Computed values

Calculations on CaY5In6 (Immm, no. 71) with DFT-r2SCAN yield an energy above the hull (EAH) of 15 meV atom⁻¹, an E_coh of 3.69 eV per atom, a total density of states (TDOS) at E_F of 0.46 per eV per atom, a bare Sommerfeld coefficient of 13.1 mJ/(mol K²) and a mass density of 6.09 g/cm3. With DFT-r2SCAN, we obtain for BiMg2O4 (Fd-3m, no. 227) an isochoric heat capacity C_V at T = 50 K of 18.9 J/(mol K), an isochoric heat capacity C_V at T = 100 K of 51.1 J/(mol K), an isochoric heat capacity C_V at T = 200 K of 111.3 J/(mol K), an isochoric heat capacity C_V at T = 298 K of 139.3 J/(mol K), an isochoric heat capacity C_V at T = 600 K of 164.5 J/(mol K) and an isochoric heat capacity C_V at T = 1000 K of 170.8 J/(mol K). With PBEsol+DMFT, we obtain for Ti2CuAl3 (R-3m) a Sommerfeld coefficient γ of 18.882 mJ/(mol K²). Calculations on LiEu2Fe2N3 (C2/c, no. 15) with DFT-r2SCAN yield an energy above the hull (EAH) of 0.0 meV atom⁻¹, an E_coh of 4.49 eV per atom, a total density of states (TDOS) at E_F of 0.18 per eV per atom, a bare Sommerfeld coefficient of 3.44 mJ/(mol K²) and a mass density of 6.76 g/cm3. Calculations on BaCo8P4 (I4/m, no. 87) with DFT-r2SCAN yield an energy above the hull (EAH) of 78 meV atom⁻¹, an E_coh of 4.57 eV per atom, a total density of states (TDOS) at E_F of 0.63 per eV per atom, a bare Sommerfeld coefficient of 19.4 mJ/(mol K²) and a mass density of 7.08 g/cm3. Calculations on KMgMnCl6 (C2/c) with r2SCAN+U+rVV10 yield an isochoric heat capacity C_V at T = 50 K of 71.1 J/(mol K), an isochoric heat capacity C_V at T = 100 K of 140.4 J/(mol K), an isochoric heat capacity C_V at T = 200 K of 193.5 J/(mol K), an isochoric heat capacity C_V at T = 298 K of 209.7 J/(mol K), an isochoric heat capacity C_V at T = 600 K of 220.5 J/(mol K) and an isochoric heat capacity C_V at T = 1000 K of 223.2 J/(mol K). Calculations on AgZnCrF6 (P-31c, no. 163) with r2SCAN+U yield an entropy of lattice vibrations at 50 K of 27.9 J/(mol K), an entropy of lattice vibrations at 100 K of 77.4 J/(mol K), an entropy of lattice vibrations at 200 K of 168.3 J/(mol K), an entropy of lattice vibrations at 298 K of 239.4 J/(mol K), an entropy of lattice vibrations at 600 K of 382.5 J/(mol K) and an entropy of lattice vibrations at 1000 K of 493.2 J/(mol K). Calculations on Sn2BiF (P2_1/m, no. 11) with PET-MAD, harmonic, on a structure that the potential relaxed and DFT didn't yield a MLIP ratio of the top to the bottom of the first phonon gap (1 if gapless) of 1, a ZPE (MLIP) of 23.0 meV atom⁻¹ and a vibrational entropy at 298 K by a learned potential of 171.6 J/(mol K). Calculations on NiPdTl12 (I4/mmm) with PBEsol+DMFT yield a Sommerfeld coefficient γ of 21.29 mJ/(mol K²). Calculations on La2RhPd3Sn2 (P3m1) with DFT-r2SCAN yield an energy above the hull (EAH) of 37 meV atom⁻¹, an E_coh of 4.86 eV per atom, a total density of states (TDOS) at E_F of 0.62 per eV per atom, a bare Sommerfeld coefficient of 11.68 mJ/(mol K²), a mass density of 8.88 g/cm3 and a DFT+SOC formation energy of -0.846 eV per atom. Calculations on Ca2PtAu (P21/m) with DFT-r2SCAN yield an energy above the hull (EAH) of 0.0 meV atom⁻¹, an E_coh of 4.25 eV per atom, a total density of states (TDOS) at E_F of 0.34 per eV per atom, a bare Sommerfeld coefficient of 3.16 mJ/(mol K²), a mass density of 8.21 g/cm3 and a DFT+SOC formation energy of -0.901 eV per atom. Calculations on NaLi2AcBi2 (P-3m1, no. 164) with r2SCAN+rVV10 yield an entropy of lattice vibrations at 50 K of 40.2 J/(mol K), an entropy of lattice vibrations at 100 K of 97.2 J/(mol K), an entropy of lattice vibrations at 200 K of 178.2 J/(mol K), an entropy of lattice vibrations at 298 K of 232.8 J/(mol K), an entropy of lattice vibrations at 600 K of 333.6 J/(mol K) and an entropy of lattice vibrations at 1000 K of 409.8 J/(mol K).